Computed values

* K3Fe2O4Cl (C222): PBE volumetric mass density 2.36 g/cc, E_compound − E_competing phases 207 meV per atom, E_coh 4.05 eV per atom, density of states at the Fermi level 0.24 per eV per atom
* Na5La6O6Br13 (Cmm2): r2SCAN volumetric mass density 4.64 g/cc, E_compound − E_competing phases 48 meV per atom, E_coh 4.64 eV per atom
* H₅N₂Na (Cc, #9): r2SCAN volumetric mass density 1.32 g/cc, E_compound − E_competing phases 16 meV per atom, E_coh 3.15 eV per atom
* GeO₆Sr₂Tc (P4/mcc, #124): r²SCAN+rVV10 volumetric mass density 6.30 g/cc, E_compound − E_competing phases 35 meV per atom, E_coh 5.66 eV per atom
* EuYbAs (europium ytterbium arsenide) (I4/mmm, #139): r2SCAN volumetric mass density 8.13 g/cc, E_compound − E_competing phases -7 meV per atom, E_coh 3.54 eV per atom, density of states at the Fermi level 0.63 per eV per atom
* silicon oxide phosphate (R-3, #148): r2SCAN volumetric mass density 2.79 g/cc, E_compound − E_competing phases -10 meV per atom, E_coh 5.79 eV per atom
* Eu-Ir-Ga compound EuIrGa₃ (I4mm, #107): r2SCAN volumetric mass density 9.38 g/cc, E_coh 4.19 eV per atom, density of states at the Fermi level 0.60 per eV per atom
* AcGe (actinium germanide) (Cmcm, #63): r2SCAN volumetric mass density 8.23 g/cc, E_compound − E_competing phases 50 meV per atom, E_coh 4.49 eV per atom, density of states at the Fermi level 0.62 per eV per atom
* CaMoO₆Se (P3, #143): r²SCAN+U volumetric mass density 4.18 g/cc, E_compound − E_competing phases 75 meV per atom
* LuO₈Rb₅ (I222, #23): r2SCAN volumetric mass density 3.97 g/cc, E_compound − E_competing phases 121 meV per atom, E_coh 3.64 eV per atom
* Ruddlesden-Popper F₇K₃Mn₂: r2SCAN volumetric mass density 3.19 g/cc, E_compound − E_competing phases -1 meV per atom, E_coh 4.25 eV per atom
* Cs3CuO3 (R3): PBE volumetric mass density 4.16 g/cc, E_compound − E_competing phases 61 meV per atom, E_coh 3.09 eV per atom